DFT (r2SCAN) gives quadruple perovskite SrCu$_3$Fe$_4$O$_{12}$ a cell volume of 386.0 Å³ and a number of formula units Z of 2.

PET-OMat-S (machine-learned potential) predicts that A15 Nb$_3$In has a cell volume (8 atoms) of 151.9 Å³.

rev-vdW-DF2 predicts that GaB3N2P2 in R3m has a cell volume (hexagonal axes) of 248.0 Å³ and a number of formula units Z of 3.

DFT (r2SCAN) predicts that tetragonal HfPd$_6$Cd in #123 has a cell volume (8 atoms) of 127.0 Å³.

DFT (PBEsol) gives orthorhombic HfTaAl$_2$ in #65 a cell volume of 137.8 Å³, a number of formula units Z of 2 and a volume per atom of 17.23 Å³.

PBE+SOC predicts that orthorhombic Pb$_7$C in #38 has a cell volume of 555.1 Å³ and a number of formula units Z of 2.

DFT (PBEsol) predicts that zincblende BeTe has a cell volume of 176.1 Å³ and a number of atoms in the cell of 8.

PET-OMat-S (machine-learned potential) gives cubic Mg$_2$CdH$_6$ in #225 a cell volume (Z = 4) of 343.5 Å³.

revPBE predicts that orthorhombic AlGa$_2$P$_2$As in #44 has a cell volume (Z = 2) of 270.3 Å³ and a volume per atom of 22.52 Å³.

BLYP predicts that orthorhombic YScGaN$_3$ in #44 has a cell volume (Z = 2) of 152.9 Å³.

DFT (PBEsol) predicts that cubic Rb$_2$NbI$_6$ in #225 has a cell volume of 1417 Å³ and a number of atoms in the cell of 36.

r2SCAN+rVV10 gives monoclinic Ba$_2$CaRh in #12 a cell volume (Z = 4) of 671.8 Å³.

HISS+SOC predicts that HfNbV4 in F-43m has a cell volume of 365.4 Å³ and a number of atoms in the cell of 24.

DFT (r2SCAN) gives hexagonal YMnBe in #194 a cell volume of 115.4 Å³ and a number of formula units Z of 2.

DFT (r2SCAN) predicts that orthorhombic Mn$_6$C$_2$O in #65 has a cell volume of 405.1 Å³ and a number of atoms in the cell of 36.

DFT (r2SCAN) gives tetragonal BaPb$_2$BrF$_5$ in #129 a cell volume (18 atoms) of 345.1 Å³ and a volume per atom of 19.17 Å³.

r2SCAN+rVV10 predicts that monoclinic CaP$_2$Br$_2$ in #4 has a cell volume of 552.0 Å³, a number of atoms in the cell of 20 and a volume per atom of 27.60 Å³.

HSE12s gives orthorhombic Zr$_2$Ta$_2$CoIrSi$_4$ in #21 (remark: doubtful) a cell volume of 326.9 Å³, a number of formula units Z of 2 and a volume per atom of 16.34 Å³.

DFT (PBEsol) gives tetragonal AgScSnO$_4$ in #82 a cell volume (14 atoms) of 245.6 Å³.

DFT (r2SCAN) predicts that monoclinic CaGa$_5$Si$_3$ in #12 has a cell volume (36 atoms) of 745.9 Å³.

PET-OMat-S (machine-learned potential) predicts that monoclinic NbCr$_3$C$_2$N$_2$ in #12 has a cell volume of 146.7 Å³ and a number of formula units Z of 2.

r2SCANh gives gillespite I (BaFeSi$_4$O$_{10}$) a cell volume of 915.2 Å³, a number of atoms in the cell of 64 and a volume per atom of 14.30 Å³.

DFT (r2SCAN) gives monoclinic Zr$_2$CoGe$_2$ in #12 a cell volume of 335.1 Å³ and a number of formula units Z of 4.

SevenNet-0 (machine-learned potential) predicts that ZnAlInO4 in Imma has a cell volume of 323.0 Å³ and a number of formula units Z of 4.

PET-OMAD-S (machine-learned potential) gives tetragonal In$_2$NSb in #115 a cell volume of 94.50 Å³, a number of formula units Z of 1 and a volume per atom of 23.63 Å³.

DFT (r2SCAN) predicts that MgAg2GeSe4 in I-42m has a cell volume of 413.5 Å³, a number of atoms in the cell of 16 and a volume per atom of 25.84 Å³.

BEEF-vdW gives LaCu2Au in Cmcm a cell volume of 337.0 Å³, a number of atoms in the cell of 16 and a volume per atom of 21.06 Å³.

BEEF-vdW gives Ca3SnSe4 in Pm-3m a cell volume (8 atoms) of 221.8 Å³ and a volume per atom of 27.72 Å³.

PET-OMat-S (machine-learned potential) gives orthorhombic ZrTiSiGe in #25 a cell volume of 68.79 Å³ and a number of formula units Z of 1.

vdW-DF predicts that cubic Au$_6$AsPO$_8$ in #195 has a cell volume of 252.4 Å³ and a number of formula units Z of 1.

SevenNet-l3i5 (machine-learned potential) predicts that corundum-type V$_2$O$_3$ in #167 has a cell volume (hexagonal axes, 30 atoms) of 321.8 Å³.

DFT (r2SCAN) gives YCl in R-3m a cell volume (hexagonal axes) of 350.7 Å³ and a number of formula units Z of 6.